HoPd2Ge2 [I4/mmm]; DFT-r2SCAN; superconducting temperature at other mu star without 4f moments (0.10): 1.8 K; superconducting temperature at other mu star without 4f moments (0.16): 0.66 K